First-principles data

crystal & space group & theory & Re(ε) at 633 nm & imaginary dielectric function ε$_2$(633 nm) \\
\hline
Zr$_6$C$_3$ON$_2$ & C2/m, No. 12 & r2SCAN meta-GGA & -6.2 & 5.3 \\
SrCa4Mg5 & P4/mmm & r2SCAN meta-GGA & -5.8 & 10 \\
YbNiCu$_4$ & F$\bar{4}$3m, No. 216 & r2SCAN meta-GGA & -15 & 27 \\
La$_3$Mg$_2$Au$_3$Sn & Amm2, No. 38 & r2SCAN meta-GGA & -3.2 & 21 \\
Pd$_8$AlSb$_2$ & C2/m, No. 12 & r2SCAN meta-GGA & -5.6 & 20 \\
Ca$_2$Au$_6$Zn$_3$ & R$\bar{3}$c, No. 167 & r2SCAN meta-GGA & -11 & 17 \\
Sc2PdSi3 & P6/mmm & r2SCAN meta-GGA & 3.5 & 23 \\
Sc$_3$Au$_2$In & P$\bar{3}$m1, No. 164 & r2SCAN meta-GGA & 0.46 & 16 \\